Calculated properties

At the r²SCAN level, trigonal CuNb$_2$CS$_2$ in #156 shows a volume of the unit cell (Z = 1) of 88.11 Å³. At the LDA level, hexagonal RbCsS in #194 shows a volume of the unit cell of 189.1 Å³ and a number of atoms in the cell of 6.